DFT results

When InNi5V (space group P4/mmm, No. 123) is calculated with r2SCAN, the unsigned quadrupole coupling constant (QCC) of In is 257 MHz and the position of the highest-frequency peak in the indium NQR spectrum is 42.8 MHz. When Al3CuSc3Si2 (space group P-62m, No. 189) is calculated with r2SCAN, the unsigned quadrupole coupling constant (QCC) of Cu is 8.40 MHz, the position of the highest-frequency peak in the copper NQR spectrum is 4.20 MHz, the aluminum electric field gradient (Vzz) is -0.56 ×10²¹ V/m², the Al quadrupolar asymmetry parameter ηQ is 0.66, the unsigned quadrupole coupling constant (QCC) of Al is 1.98 MHz and the position of the highest-frequency peak in the aluminum NQR spectrum is 0.553 MHz.